{"compound": "hafnium tin carbide", "space_group": "No. 160", "method": "hybrid DFT (HSE06)", "conventional cell volume (hexagonal axes) [Å³]": 208.5, "number of atoms in the cell": 12, "volume per atom [Å³]": 17.37}
{"compound": "AlB3N2P2", "space_group": "Cm", "method": "rev-vdW-DF2", "cell volume V (16 atoms) [Å³]": 196.2}
{"compound": "ordered Sc0.5Ga0.5BN2", "space_group": "No. 38", "method": "MACE-MPA-0 (machine-learned potential)", "unit cell volume [Å³]": 145.8, "number of atoms in the cell": 16}
{"compound": "Ge2 In1 Sc1 Te5", "space_group": "No. 156", "method": "DFT (LDA)", "volume of the conventional unit cell [Å³]": 248.3, "number of atoms in the cell": 9, "volume per atom [Å³]": 27.59}